First-principles data

1. YPTe (Pnma, orthorhombic): r2SCAN unit cell volume (Z = 8) 598.1 Å³